Simulation summary

Crystal	Symmetry	Case	Functional	Remark	Result
Te$_2$O$_5$	P2$_1$, #4	holes	r²SCAN+SOC	-	thermoelectric power at 300 K and a carrier density of 1e+18 cm⁻³ 691 μV K⁻¹; thermoelectric power at 300 K and a carrier density of 1e+19 cm⁻³ 493 μV K⁻¹; thermoelectric power at 300 K and a carrier density of 1e+20 cm⁻³ 296 μV K⁻¹; thermoelectric power at 300 K and a carrier density of 1e+21 cm⁻³ 112 μV K⁻¹
Na$_2$CS$_3$	C2/c, #15	holes	r²SCAN+SOC	-	thermoelectric power at 300 K and a carrier density of 1e+18 cm⁻³ 659 μV K⁻¹; thermoelectric power at 300 K and a carrier density of 1e+19 cm⁻³ 461 μV K⁻¹; thermoelectric power at 300 K and a carrier density of 1e+20 cm⁻³ 263 μV K⁻¹; thermoelectric power at 300 K and a carrier density of 1e+21 cm⁻³ 74 μV K⁻¹
Ca$_2$ZnWN$_4$	Pmn2$_1$, #31	electrons	r²SCAN+SOC	-	thermoelectric power at 300 K and a carrier density of 1e+18 cm⁻³ -618 μV K⁻¹; thermoelectric power at 300 K and a carrier density of 1e+19 cm⁻³ -419 μV K⁻¹; thermoelectric power at 300 K and a carrier density of 1e+20 cm⁻³ -223 μV K⁻¹; thermoelectric power at 300 K and a carrier density of 1e+21 cm⁻³ -52 μV K⁻¹
3R-MoSe$_2$	R3m, #160	electrons	r²SCAN+SOC	The undoped crystal's own electrons and holes change the coefficient by 10 μV/K or more up to 10¹⁸ per cm³ at 900 K, and the second set's often at heavier doping and lower temperature too. Those values hang on the gap, and on giving electrons and holes the same relaxation time. r2SCAN usually makes a gap too narrow. HSE06 gives these bands a gap of 1.37 eV	thermoelectric power at 300 K and a carrier density of 1e+18 cm⁻³ -594 μV K⁻¹; thermoelectric power at 300 K and a carrier density of 1e+19 cm⁻³ -397 μV K⁻¹; thermoelectric power at 300 K and a carrier density of 1e+20 cm⁻³ -217 μV K⁻¹; thermoelectric power at 300 K and a carrier density of 1e+21 cm⁻³ -91 μV K⁻¹
zabuyelite (Li$_2$CO$_3$)	C2/c, #15	holes	HSE06+SOC	The holes are so heavy that they may hop rather than move in bands, which the calculation assumes	thermoelectric power at 300 K and a carrier density of 1e+18 cm⁻³ 821 μV K⁻¹; thermoelectric power at 300 K and a carrier density of 1e+19 cm⁻³ 623 μV K⁻¹; thermoelectric power at 300 K and a carrier density of 1e+20 cm⁻³ 424 μV K⁻¹; thermoelectric power at 300 K and a carrier density of 1e+21 cm⁻³ 226 μV K⁻¹
double perovskite Cs$_2$NaYF$_6$	-	holes	r²SCAN+SOC	The holes are so heavy that they may hop rather than move in bands, which the calculation assumes	thermoelectric power at 300 K and a carrier density of 1e+18 cm⁻³ 870 μV K⁻¹; thermoelectric power at 300 K and a carrier density of 1e+19 cm⁻³ 672 μV K⁻¹; thermoelectric power at 300 K and a carrier density of 1e+20 cm⁻³ 474 μV K⁻¹; thermoelectric power at 300 K and a carrier density of 1e+21 cm⁻³ 278 μV K⁻¹
TlDyS$_2$	R$\bar{3}$m, #166	holes	r²SCAN+SOC	-	thermoelectric power at 300 K and a carrier density of 1e+18 cm⁻³ 374 μV K⁻¹; thermoelectric power at 300 K and a carrier density of 1e+19 cm⁻³ 187 μV K⁻¹; thermoelectric power at 300 K and a carrier density of 1e+20 cm⁻³ 57 μV K⁻¹
KHSeO3	P-1	holes	HSE06+SOC	-	thermoelectric power at 300 K and a carrier density of 1e+18 cm⁻³ 712 μV K⁻¹; thermoelectric power at 300 K and a carrier density of 1e+19 cm⁻³ 514 μV K⁻¹; thermoelectric power at 300 K and a carrier density of 1e+20 cm⁻³ 316 μV K⁻¹; thermoelectric power at 300 K and a carrier density of 1e+21 cm⁻³ 124 μV K⁻¹
BaMg(SeO$_4$)$_2$	R$\bar{3}$, #148	holes	r²SCAN+SOC	The holes are so heavy that they may hop rather than move in bands, which the calculation assumes	thermoelectric power at 300 K and a carrier density of 1e+18 cm⁻³ 752 μV K⁻¹; thermoelectric power at 300 K and a carrier density of 1e+19 cm⁻³ 554 μV K⁻¹; thermoelectric power at 300 K and a carrier density of 1e+20 cm⁻³ 358 μV K⁻¹; thermoelectric power at 300 K and a carrier density of 1e+21 cm⁻³ 177 μV K⁻¹
InB$_3$O$_6$	C2, #5	holes	HSE06+SOC	-	thermoelectric power at 300 K and a carrier density of 1e+18 cm⁻³ 631 μV K⁻¹; thermoelectric power at 300 K and a carrier density of 1e+19 cm⁻³ 434 μV K⁻¹; thermoelectric power at 300 K and a carrier density of 1e+20 cm⁻³ 241 μV K⁻¹; thermoelectric power at 300 K and a carrier density of 1e+21 cm⁻³ 88 μV K⁻¹
monoclinic GeP	C2/m	holes	HSE06+SOC	-	thermoelectric power at 300 K and a carrier density of 1e+18 cm⁻³ 461 μV K⁻¹; thermoelectric power at 300 K and a carrier density of 1e+19 cm⁻³ 268 μV K⁻¹; thermoelectric power at 300 K and a carrier density of 1e+20 cm⁻³ 109 μV K⁻¹; thermoelectric power at 300 K and a carrier density of 1e+21 cm⁻³ 16 μV K⁻¹
ilmenite-type ZnSnO3	R-3	holes	r²SCAN+SOC	-	thermoelectric power at 300 K and a carrier density of 1e+18 cm⁻³ 795 μV K⁻¹; thermoelectric power at 300 K and a carrier density of 1e+19 cm⁻³ 596 μV K⁻¹; thermoelectric power at 300 K and a carrier density of 1e+20 cm⁻³ 398 μV K⁻¹; thermoelectric power at 300 K and a carrier density of 1e+21 cm⁻³ 206 μV K⁻¹
chalcopyrite LiInTe$_2$	-	electrons	HSE06+SOC	-	thermoelectric power at 300 K and a carrier density of 1e+18 cm⁻³ -316 μV K⁻¹; thermoelectric power at 300 K and a carrier density of 1e+19 cm⁻³ -145 μV K⁻¹; thermoelectric power at 300 K and a carrier density of 1e+20 cm⁻³ -90 μV K⁻¹; thermoelectric power at 300 K and a carrier density of 1e+21 cm⁻³ -55 μV K⁻¹
Ruddlesden-Popper Sr$_2$SnO$_4$	I4/mmm, #139	holes	HSE06+SOC	-	thermoelectric power at 300 K and a carrier density of 1e+18 cm⁻³ 637 μV K⁻¹; thermoelectric power at 300 K and a carrier density of 1e+19 cm⁻³ 440 μV K⁻¹; thermoelectric power at 300 K and a carrier density of 1e+20 cm⁻³ 247 μV K⁻¹; thermoelectric power at 300 K and a carrier density of 1e+21 cm⁻³ 83 μV K⁻¹
MoO3	Pna21	electrons	r²SCAN+SOC	-	thermoelectric power at 300 K and a carrier density of 1e+18 cm⁻³ -557 μV K⁻¹; thermoelectric power at 300 K and a carrier density of 1e+19 cm⁻³ -363 μV K⁻¹; thermoelectric power at 300 K and a carrier density of 1e+20 cm⁻³ -197 μV K⁻¹; thermoelectric power at 300 K and a carrier density of 1e+21 cm⁻³ -71 μV K⁻¹
Na4SnS4	P-421c	electrons	r²SCAN+SOC	-	thermoelectric power at 300 K and a carrier density of 1e+18 cm⁻³ -362 μV K⁻¹; thermoelectric power at 300 K and a carrier density of 1e+19 cm⁻³ -177 μV K⁻¹; thermoelectric power at 300 K and a carrier density of 1e+20 cm⁻³ -52 μV K⁻¹
Li$_2$PtH$_2$	Immm, #71	holes	r²SCAN+SOC	The undoped crystal's own electrons and holes change the coefficient by 10 μV/K or more up to 10²¹ per cm³ at 300 K, up to 10²¹ at 600 K and up to 10²¹ at 900 K, and the second set's often at heavier doping and lower temperature too. Those values hang on the overlap, and on giving electrons and holes the same relaxation time. r2SCAN can close a real gap. HSE06 gives these bands no gap	thermoelectric power at 300 K and a carrier density of 1e+18 cm⁻³ 6 μV K⁻¹; thermoelectric power at 300 K and a carrier density of 1e+19 cm⁻³ 6 μV K⁻¹; thermoelectric power at 300 K and a carrier density of 1e+20 cm⁻³ 5 μV K⁻¹; thermoelectric power at 300 K and a carrier density of 1e+21 cm⁻³ 2 μV K⁻¹
Ga2S3	Cm	holes	HSE06+SOC	-	thermoelectric power at 300 K and a carrier density of 1e+18 cm⁻³ 631 μV K⁻¹; thermoelectric power at 300 K and a carrier density of 1e+19 cm⁻³ 433 μV K⁻¹; thermoelectric power at 300 K and a carrier density of 1e+20 cm⁻³ 236 μV K⁻¹; thermoelectric power at 300 K and a carrier density of 1e+21 cm⁻³ 65 μV K⁻¹
TlLuTe$_2$	R$\bar{3}$m, #166	electrons	HSE06+SOC	-	thermoelectric power at 300 K and a carrier density of 1e+18 cm⁻³ -582 μV K⁻¹; thermoelectric power at 300 K and a carrier density of 1e+19 cm⁻³ -385 μV K⁻¹; thermoelectric power at 300 K and a carrier density of 1e+20 cm⁻³ -196 μV K⁻¹; thermoelectric power at 300 K and a carrier density of 1e+21 cm⁻³ -51 μV K⁻¹
Ba$_3$PtAl$_{10}$O$_{20}$	C2/m, #12	holes	r²SCAN+SOC	-	thermoelectric power at 300 K and a carrier density of 1e+18 cm⁻³ 677 μV K⁻¹; thermoelectric power at 300 K and a carrier density of 1e+19 cm⁻³ 479 μV K⁻¹; thermoelectric power at 300 K and a carrier density of 1e+20 cm⁻³ 279 μV K⁻¹; thermoelectric power at 300 K and a carrier density of 1e+21 cm⁻³ 64 μV K⁻¹
geikielite (MgTiO$_3$)	-	holes	HSE06+SOC	-	thermoelectric power at 300 K and a carrier density of 1e+18 cm⁻³ 805 μV K⁻¹; thermoelectric power at 300 K and a carrier density of 1e+19 cm⁻³ 607 μV K⁻¹; thermoelectric power at 300 K and a carrier density of 1e+20 cm⁻³ 409 μV K⁻¹; thermoelectric power at 300 K and a carrier density of 1e+21 cm⁻³ 218 μV K⁻¹
CaAu$_2$SnS$_4$	I222, #23	electrons	HSE06+SOC	-	thermoelectric power at 300 K and a carrier density of 1e+18 cm⁻³ -397 μV K⁻¹; thermoelectric power at 300 K and a carrier density of 1e+19 cm⁻³ -206 μV K⁻¹; thermoelectric power at 300 K and a carrier density of 1e+20 cm⁻³ -63 μV K⁻¹
2H beta-GaSe	-	holes	r²SCAN+SOC	-	thermoelectric power at 300 K and a carrier density of 1e+18 cm⁻³ 434 μV K⁻¹; thermoelectric power at 300 K and a carrier density of 1e+19 cm⁻³ 242 μV K⁻¹; thermoelectric power at 300 K and a carrier density of 1e+20 cm⁻³ 86 μV K⁻¹
BaLa$_2$O$_4$	Fd$\bar{3}$m, #227	electrons	HSE06+SOC	-	thermoelectric power at 300 K and a carrier density of 1e+18 cm⁻³ -404 μV K⁻¹; thermoelectric power at 300 K and a carrier density of 1e+19 cm⁻³ -213 μV K⁻¹; thermoelectric power at 300 K and a carrier density of 1e+20 cm⁻³ -70 μV K⁻¹; thermoelectric power at 300 K and a carrier density of 1e+21 cm⁻³ -40 μV K⁻¹